1. monoclinic MgZn2TeO6 (C2/c, monoclinic): r²SCAN zz component of the Mg electric-field-gradient tensor in its principal axis system 2.97 ×10²¹ V/m², η of the EFG at Mg 0.15, unsigned quadrupole coupling constant (QCC) of Mg 14.3 MHz, highest pure quadrupole resonance frequency of magnesium 4.27 MHz, zz component of the Zn electric-field-gradient tensor in its principal axis system 6.11 ×10²¹ V/m², η of the EFG at Zn 0.62
2. cubic tungstic oxide, p-type conduction: r2SCAN + SOC (remark: The undoped crystal's own electrons and holes change the coefficient by 10 μV/K or more up to 10¹⁸ per cm³ at 600 K and up to 10²⁰ at 900 K, and the second set's often at heavier doping and lower temperature too. Those values, of which some even have their sign reversed, hang on the gap, and on giving electrons and holes the same relaxation time. r2SCAN usually makes a gap too narrow. HSE06 gives these bands a gap of 1.51 eV) thermopower at 300 K for a doping level of 1e+18 cm⁻³ 765 uV/K, thermopower at 300 K for a doping level of 1e+19 cm⁻³ 567 uV/K, thermopower at 300 K for a doping level of 1e+20 cm⁻³ 369 uV/K, thermopower at 300 K for a doping level of 1e+21 cm⁻³ 173 uV/K
3. monoclinic NaAlMo2O8 (sodium aluminum molybdate) (C2/c, monoclinic): r2SCAN + SOC magnitude of the valence-band spin splitting 0.00 meV, valence-band spin-splitting coefficient α 0.00 eV Å, spin splitting ΔCB 0.00 meV, CB spin-splitting coefficient α 0.00 eV Å
4. cubic IrCo2Ga (F-43m, cubic), Mn on the Co site (MnCo) (next to 4 Co and 4 Ir), 1 in 16: GGA-PBEsol a-axis lattice constant 5.813 Å, mean distance between the dopant and its 8 nearest neighbours 2.535 Å, ΔV/V (per-atom volumes) 0.356 %
5. cubic CuSc5Se8 (F-43m, cubic): r²SCAN first-order pressure coefficient of the electronic gap -11.9 meV/GPa, computed volumetric deformation potential of the energy gap 0.79 eV, computed direct band gap deformation potential ∂Eg,dir/∂ln V 0.79 eV, B 66.9 GPa
6. CaCu2C2 (Fddd), on the lattice of CaRu2C2: GGA-PBEsol electrical resistivity at 300 K 63.4 micro-ohm cm
7. orthorhombic NaYbSiO4 (Pnma, orthorhombic), at 600 K: r²SCAN frequency at which the normalised accumulated lattice thermal conductivity for 100 nm crystallites reaches 50% 69 1/cm, frequency at which the normalised accumulated lattice thermal conductivity for 100 nm crystallites reaches 90% 220 1/cm
8. rhombohedral GaAlB3N5 (R3m, rhombohedral), +0.75% biaxial strain in the (0001) plane: GGA-PBEsol lowest zone-centre optic mode frequency (negative when imaginary) 125.5 1/cm, mean clamped-ion dielectric constant 5.101, static refractive index n(0) averaged over directions 2.259, linear birefringence (e-ray index minus o-ray index) 0.001
9. LaCuSe2 (P2/m): r2SCAN+rVV10 n(La 5d) per atom summed over filled states 1.9, n(La 4f) per atom summed over filled states 0.2, barycentre of the filled part of the La 4f band referenced to the valence band edge Ev -1.42 eV, n(Cu 3d) per atom summed over filled states 9.7, barycentre of the filled part of the Cu 3d band referenced to the valence band edge Ev -1.81 eV, n(Se 4p) per atom summed over filled states 4.7
10. SrLaCrO4 (I4mm): r2SCAN+U shear modulus G 89.0 GPa, Young's modulus E 224 GPa, Poisson's coefficient ν 0.26, mass density 6.11 g/cm3, B 156 GPa, universal anisotropic index 0.12
11. rhombohedral Ti3IrTe8 (R-3m, rhombohedral): r2SCAN+rVV10 bulk modulus B0 30 GPa
12. In2SSe2, Te substituting for Se (site 1 of 2) in a sheet, 1 in 8: HISS computed widest DOS gap near the Fermi level EF 2.313 eV, computed E_LUMO − E_HOMO 2.313 eV
13. AgAl4 (R-3m), -1% uniaxial strain along [11-20]: PET-OMAD-S (machine-learned potential) (remark: without LO-TO splitting) highest-frequency Γ mode without LO–TO splitting 320 1/cm
14. rhombohedral TlSbTe2(10-14)/cubic GaP(110) junction: r2SCAN+rVV10 interfacial work of separation 0.563 J/m², smallest cross-interface atomic separation 2.46 Å, interface dipole potential -0.751 eV
15. monoclinic Ba3CaLa2Cu6O13 (Cm, monoclinic): r2SCAN+U formation energy from the elements -2.12 eV atom⁻¹
16. tetragonal Sc4Ti2MgZnN2 (I4/mmm, tetragonal): optB88-vdW (remark: doubtful: it includes the strain energy of another functional's geometry) mixing energy relative to Sc2TiZnN and Sc2TiMgN in the P4/mmm structure 9.416 meV/atom
17. trigonal Rb6Mn3Cl14 (P3, trigonal): r2SCAN+U+rVV10 volume 31.7 A^3/atom
18. orthorhombic HfTiPd2W2 (Imm2, orthorhombic), +2.25% uniaxial strain along [010]: PET-OMat-S (machine-learned potential) volume 17.4 A^3/atom
19. tetragonal RbInH4 (I4_1/a, tetragonal): r²SCAN formation energy from the elements -0.13 eV atom⁻¹
20. a-Al2O3-Ta2O5-SiO2 (molar ratio 55:25.2:19.8): HSE (remark: a learned potential made the glass) computed band gap Eg including band-tail states 5.009 eV
21. trigonal CdHg7S6Se2 (P3m1, trigonal): GGA-PBEsol formation energy from the elements -0.23 eV atom⁻¹
22. chalcopyrite cadmium tin diphosphide (I-42d, tetragonal), Ta on the Sn site (TaSn), 1 in 8: SCAN net spin magnetisation per cell 1 μB, maximum atom-resolved spin moment 0.505 μB
23. monoclinic Cs2H2F (C2/m, monoclinic): r2SCAN+rVV10 shifted to the HSE06 gap refractive index n (λ → ∞) 1.61, optical permittivity ε_opt 2.59, index of refraction at 589 nm 1.64, Δn (long-wavelength limit) 0.029, optical anisotropy Δn (589 nm) 0.034, V-number 22
24. Mg2(SeO3)F2 (Pnma), interstitial H: r2SCAN with HSE06 band edges E(+1/0) - E_VBM 3.16 eV, E_CBM - E(+1/0) 3.65 eV, E(0/-1) - E_VBM 3.99 eV, E_CBM - E(0/-1) 2.82 eV
25. CsRbAt2O6 (Pm): r²SCAN electron effective mass along c 0.31 m_e, me*[010] 0.42 m_e, electron effective mass me* along the a direction 0.83 m_e
26. monoclinic BaZnB2O5 (C2, monoclinic): r²SCAN (remark: without LO-TO splitting) highest-frequency Γ mode without LO–TO splitting 1349 1/cm
27. trigonal SrPa2S6 (P-31m, trigonal): r2SCAN+rVV10 zz component of the S electric-field-gradient tensor in its principal axis system -0.65 ×10²¹ V/m², η of the EFG at S 0.74, unsigned quadrupole coupling constant (QCC) of S 1.09 MHz, highest pure quadrupole resonance frequency of sulfur 0.590 MHz
28. orthorhombic Rb2FeSnBr6 (Immm, orthorhombic): r2SCAN+U+rVV10 Fe-site μ_spin magnitude (incl. SOC) 3.59 μB
29. AgInZrSe3 (P21/m): r2SCAN+rVV10 average Bader charge of Ag 0.17 e, average Bader charge of In 0.69 e, average Bader charge of Zr 2.00 e, average Bader charge of Se -0.95 e
30. monoclinic PdAuCu3 (C2/c, monoclinic), +4.5% shear strain between [010] and [100]: PET-MAD-S 1.6 (machine-learned potential) energy difference ΔE with respect to the unstrained lattice 5.053 meV/atom, shear stress 2.716 GPa
31. rhombohedral Hg4MgS4Se (R3m, rhombohedral): r2SCAN+rVV10 formation energy from the elements -0.50 eV atom⁻¹
32. V6WRh (Cmmm): r²SCAN wavelength at the reflectance minimum 440 nm, reflectance at the dip 56 %